DFT results

We ran r²SCAN+rVV10 on AgCuI2 in I-42d, no. 122 and found that its magnetic moment per formula unit is 0.00 μB. We ran DFT-r2SCAN on FOSm in R-3m, no. 166 (remark: other calculations of this phase find no net moment) and found that its net magnetic moment is 5.00 μB per formula unit. When CHf2O in P4/mmm, no. 123 is calculated with DFT-r2SCAN, the net magnetic moment is 0.00 μB/formula unit. When Mn2Sb in P4/nmm is calculated with DFT-r2SCAN (remark: not the ground state), the magnetic moment is 7.58 μB per formula unit. We ran r²SCAN+rVV10 on KLa2Te3 in P-3m1, no. 164 and found that its M_tot per f.u. is 0.00 Bohr magnetons. When AlB2-type B2Ti is calculated with r²SCAN+rVV10, the net magnetic moment is 0.00 μB/formula unit. When FeLi3Ni2O6 in C2/m, no. 12 is calculated with DFT-r2SCAN (remark: other calculations of this phase find no net moment), the magnetic moment is 7.00 μB/formula unit. When CrMn2O8V in Immm, no. 71 is calculated with r²SCAN+U, the net moment per formula unit is 0.00 μB. When Ba2IrO6Pt in Fm-3m, no. 225 is calculated with DFT (LDA) (remark: not the ground state), the total spin moment is 1.92 μB per formula unit. When BaNi2P2 in I4/mmm, no. 139 is calculated with DFT-r2SCAN, the magnetic moment per formula unit is 0.00 μB. When GaHfNbO6 in I-4, no. 82 is calculated with DFT-r2SCAN, the magnetic moment is 0.00 μB/formula unit. When AsFTi2 in P4/mmm, no. 123 is calculated with r²SCAN+rVV10, the net moment per formula unit is 0.00 μB. When Ba2S3 in I4_1md, no. 109 is calculated with DFT-r2SCAN, the magnetic moment is 0.00 μB/formula unit. We ran revTPSS on Al4C4Hf in P-3m1, no. 164 and found that its total magnetic moment is 0.00 μB per formula unit. We ran DFT-r2SCAN on MnO4V in Cmmm, no. 65 and found that its total spin moment is 4.00 μB/formula unit. When Ag2SnTe2S in Cc is calculated with DFT-r2SCAN, the total magnetic moment is 0.00 μB/formula unit.